First-principles data

Calculations on ScIr7 (Fm-3m, #225) with r²SCAN yield an atomic volume of 14.5 Å^3/atom.
With r2SCAN, of the electrons alone, at long wavelengths, we obtain for lutetium carbodiimide (Lu2(CN2)3) (C2/m, #12) a refr. index of 1.898 and a birefringence Δn of 0.629.
With MS2, we obtain for Au substituting for Mg (site 3 of 3) in Mg7ZnO8 (Cmmm) (14.3% Au) a calculated energy gap between occupied and unoccupied states of 0.000 eV.
Calculations on Lu (P63/mmc) (+2% biaxial strain in the (0001) plane) with MACE-MPA-0 (machine-learned potential) (remark: without LO-TO splitting) yield a maximum zone-center phonon frequency (no LO-TO splitting) of 67 1/cm.
Calculations on NaCuCdTe2 (P-4m2, #115) with PBE+D3(BJ)+SOC (remark: doubtful: the gap is so narrow that the bands may be inverted) yield a hole effective mass (harmonic mean over directions) of 0.083 mₑ.
With r2SCAN+rVV10, we obtain for LiTlTe (P4/nmm, #129) a net spin moment of 0.00 μB/atom.
With PBEsol, we obtain for Ba2Ag2FeO2Se2 (I4/mmm, #139) a net spin moment of 0.00 μB/atom.
With r2SCAN+rVV10, we obtain for Y3Bi4O8Cl5 (P4mm, #99) a net spin moment of 0.00 μB/atom.